{"formula": "SrSnC", "sg": "Cmcm", "xc": "PET-MAD, harmonic, on a structure that the potential relaxed and DFT didn't", "ratio of the lowest phonon gap's upper edge to its lower (1 if there is no gap) by a learned potential": 1, "zero-point energy by a learned potential [meV per atom]": 62.7, "vibrational entropy at 298 K by a learned potential [J/(mol K)]": 96.3}
{"formula": "CsSmS2", "sg": "R-3m", "xc": "r²SCAN+rVV10", "isochoric heat capacity (50 K) [J/(mol K)]": 37.6, "isochoric heat capacity (100 K) [J/(mol K)]": 68.0, "isochoric heat capacity (200 K) [J/(mol K)]": 89.2, "isochoric heat capacity (298 K) [J/(mol K)]": 94.8, "isochoric heat capacity (600 K) [J/(mol K)]": 98.4, "isochoric heat capacity (1000 K) [J/(mol K)]": 99.2}
{"formula": "LaAlO3", "sg": "C2/c", "xc": "r²SCAN, harmonic", "ratio of the lowest phonon gap's upper edge to its lower (1 if there is no gap) by r2SCAN": 1.11, "zero-point energy by r2SCAN [meV per atom]": 71.4, "vibrational entropy at 298 K by r2SCAN [J/(mol K)]": 97.0}
{"formula": "Zr2TiAu", "sg": "P4/mmm", "case": "-0.8% biaxial strain in the (100) plane", "xc": "PBEsol+DMFT", "electronic heat capacity coefficient γ [mJ/(mol K²)]": 10.308}
{"formula": "EuCuOSe", "sg": "P4/nmm", "xc": "DFT-r2SCAN", "energy above hull [meV/atom]": 0.0, "cohesive energy [eV/atom]": 4.71, "states at Fermi level [per eV per atom]": 0.89, "unenhanced Sommerfeld coefficient [mJ/(mol K²)]": 8.44, "density [g/cm³]": 7.34}
{"formula": "NiCuAl", "sg": "Imma", "xc": "PBEsol+DMFT", "electronic heat capacity coefficient γ [mJ/(mol K²)]": 4.812}
{"formula": "Ba3IrPt", "sg": "R-3m", "xc": "r²SCAN+rVV10", "energy above hull [meV/atom]": 23, "cohesive energy [eV/atom]": 4.57, "states at Fermi level [per eV per atom]": 0.52, "unenhanced Sommerfeld coefficient [mJ/(mol K²)]": 6.15, "density [g/cm³]": 6.51, "formation energy with spin-orbit coupling [eV/atom]": -0.461}
{"formula": "BiCuO2", "sg": "P21/m", "xc": "r²SCAN+rVV10", "vibrational entropy (50 K) [J/(mol K)]": 14.4, "vibrational entropy (100 K) [J/(mol K)]": 39.2, "vibrational entropy (200 K) [J/(mol K)]": 80.4, "vibrational entropy (298 K) [J/(mol K)]": 112.0, "vibrational entropy (600 K) [J/(mol K)]": 174.8, "vibrational entropy (1000 K) [J/(mol K)]": 224.4}
{"formula": "V5Ga2Ge", "sg": "I4/mcm", "xc": "DFT-r2SCAN", "energy above hull [meV/atom]": 48, "cohesive energy [eV/atom]": 4.41, "states at Fermi level [per eV per atom]": 0.33, "unenhanced Sommerfeld coefficient [mJ/(mol K²)]": 6.16, "density [g/cm³]": 6.86}
{"formula": "LaRu2GeSi", "sg": "I4mm", "case": "on the lattice of LaCo2GeSi", "xc": "PBEsol+DMFT", "electronic heat capacity coefficient γ [mJ/(mol K²)]": 7.750}
{"formula": "SrNb4Se8", "sg": "C2/m", "xc": "r²SCAN+rVV10", "energy above hull [meV/atom]": 76, "cohesive energy [eV/atom]": 5.07, "states at Fermi level [per eV per atom]": 0.07, "unenhanced Sommerfeld coefficient [mJ/(mol K²)]": 2.1, "density [g/cm³]": 5.49}
{"formula": "MgRh4Si6", "sg": "I-42m", "xc": "DFT-r2SCAN", "energy above hull [meV/atom]": 76, "cohesive energy [eV/atom]": 5.28, "states at Fermi level [per eV per atom]": 0.11, "unenhanced Sommerfeld coefficient [mJ/(mol K²)]": 2.9, "density [g/cm³]": 5.83}
{"formula": "NiSn co-doped with Cu (2 of 10 Ni sites) and Sb (4 of 10 Sn sites)", "xc": "DFT-r2SCAN", "volume change on forming from the elements [%]": -13.19, "heat of formation [eV/atom]": -0.2380, "energy above competing phases [eV/atom]": -0.0158}
{"formula": "BaS3", "sg": "P-421m", "xc": "r²SCAN+rVV10", "isochoric heat capacity (50 K) [J/(mol K)]": 30.8, "isochoric heat capacity (100 K) [J/(mol K)]": 60.0, "isochoric heat capacity (200 K) [J/(mol K)]": 82.8, "isochoric heat capacity (298 K) [J/(mol K)]": 90.8, "isochoric heat capacity (600 K) [J/(mol K)]": 97.2, "isochoric heat capacity (1000 K) [J/(mol K)]": 98.8}
{"formula": "Ag2Ga2TeS3", "sg": "C2", "xc": "r²SCAN, harmonic", "ratio of the lowest phonon gap's upper edge to its lower (1 if there is no gap) by r2SCAN": 1.06, "zero-point energy by r2SCAN [meV per atom]": 31.7, "vibrational entropy at 298 K by r2SCAN [J/(mol K)]": 299.2}
{"formula": "Sc8PtAl2", "sg": "Immm", "xc": "DFT-r2SCAN", "energy above hull [meV/atom]": 74, "cohesive energy [eV/atom]": 4.53, "states at Fermi level [per eV per atom]": 0.63, "unenhanced Sommerfeld coefficient [mJ/(mol K²)]": 16.4, "density [g/cm³]": 4.25, "formation energy with spin-orbit coupling [eV/atom]": -0.426}
{"formula": "CuCo2Se3", "sg": "C2/m", "xc": "PET-OMat, harmonic, at constant volume, on a structure that the potential relaxed and DFT didn't", "harmonic heat capacity at 298 K by a learned potential [J/(mol K)]": 142.2}
{"formula": "CoIr7", "sg": "Fm-3m", "xc": "PBEsol+DMFT", "electronic heat capacity coefficient γ [mJ/(mol K²)]": 35.392}
{"formula": "Co0.91Nb0.07Zr0.02 amorphous alloy", "xc": "DFT-r2SCAN", "remark": "a learned potential made the glass", "vibrational entropy at 300 K [k_B per atom]": 3.66, "zero-point energy [meV/atom]": 35.4}
{"formula": "FeSi2", "case": "thin (110)-oriented layer, with a thickness of about 8 Å", "xc": "PBEsol+DMFT", "electronic heat capacity coefficient γ [mJ/(mol K²)]": 6.579}
{"formula": "Ca3Ag3Zn", "sg": "C2/m", "xc": "DFT-r2SCAN", "energy above hull [meV/atom]": 9, "cohesive energy [eV/atom]": 2.63, "states at Fermi level [per eV per atom]": 0.49, "unenhanced Sommerfeld coefficient [mJ/(mol K²)]": 8.05, "density [g/cm³]": 4.84}
{"formula": "YNiSiN", "case": "thin (100)-oriented layer, ~7 Å thick, indexed on the ordered crystal's axes, outermost Ni replaced by Fe", "xc": "PBEsol+DMFT", "electronic heat capacity coefficient γ [mJ/(mol K²)]": 26.664}
{"formula": "Ti3VC2", "sg": "Imma", "xc": "DFT-r2SCAN", "energy above hull [meV/atom]": 66, "cohesive energy [eV/atom]": 6.35, "states at Fermi level [per eV per atom]": 0.49, "unenhanced Sommerfeld coefficient [mJ/(mol K²)]": 6.90, "density [g/cm³]": 4.81}
{"formula": "Al3InP4", "sg": "Cm", "xc": "DFT-r2SCAN", "mean linear thermal expansion coefficient at 300 K [10⁻⁶/K]": 3.248, "mean Grüneisen parameter at 300 K": 0.511, "heat capacity at constant pressure at 300 K [J/(mol K)]": 168.64, "entropy at 298.15 K [J/(mol K)]": 186.08}